Calculated properties

- AgInGeO4 in No. 82, (100) face, 5.4 Å thick: SOGGA VBM depth below vacuum 6.7 eV